First-principles data

With rSCAN, we obtain for Ag<sub>3</sub>C [P6<sub>3</sub>22] a unit cell volume (Z = 2) of 123.9 Å³ and a volume per atom of 15.49 Å³.
With r2SCAN+rVV10, we obtain for HfSnS<sub>4</sub> [P2/m] a unit cell volume of 137.5 Å³ and a number of atoms in the cell of 6.